Computed values

At the PBEsol level, Zn4Te3S (P-43m) shows a bulk modulus of 56 GPa. According to r2SCAN, Na2TiTeO6 (R3) has a bulk modulus of 88 GPa. At the PET-OMAD-S (machine-learned potential) level, Mo3Ni (Pm-3m) shows a bulk modulus of 256 GPa. At the MACE-MPA-0 (machine-learned potential) level, Nb2MoCN2 (P-6m2) shows a bulk modulus of 325 GPa. At the r2SCAN+U level, CoNbF6 (P-1) shows a bulk modulus of 19 GPa. According to r2SCAN+rVV10, Dion–Jacobson layered perovskite rubidium calcium tantalate has a bulk modulus of 109 GPa. At the PBEsol level, Ga3As2Sb (I-4m2) shows a bulk modulus of 61 GPa. At the PET-OMAD-S (machine-learned potential) level, Pb2ZnTe3 (P-3m1) shows a bulk modulus of 45 GPa. According to PBEsol, rock-salt BaS (Fm-3m) (at 2 GPa) has a bulk modulus of 55 GPa. As measured, BaS (Fm-3m) at ambient pressure has a bulk modulus of 55.6 GPa. At the PET-OMat-S (machine-learned potential) level, ZnSiN2 (P3m1) shows a bulk modulus of 162 GPa. At the r2SCAN level, La2Hg3Ga (P6/mmm) shows a bulk modulus of 63 GPa. At the PET-OMAD-S (machine-learned potential) level, antifluorite Li2Se (Fm-3m) shows a bulk modulus of 34 GPa. At the PBEsol level, In2GaPAs2 (I-4m2) shows a bulk modulus of 63 GPa. According to SevenNet-0 (machine-learned potential), NiPt5GeSi5 (Pm) has a bulk modulus of 123 GPa. At the r2SCAN level, Nb2PbC (P-3m1) shows a bulk modulus of 76 GPa. At the PBEsol level, wurtzite ZnO (P63mc) shows a bulk modulus of 146 GPa. Experimentally, it has a bulk modulus of 139.4 GPa (wurtzite).